## cubic Al4P3N [No. 221]
DFT (LDA) results
remark: doubtful: the cell and its end members may not have kept one structure
ΔE_mix vs. Fm-3m AlN and Fm-3m AlP: 398.1 meV/atom